{"formula": "Ru1 V4 W1", "sg": "Cmmm", "xc": "DFT-r2SCAN", "permittivity at 633 nm (ε1)": 3.8, "permittivity at 633 nm (ε2)": 37}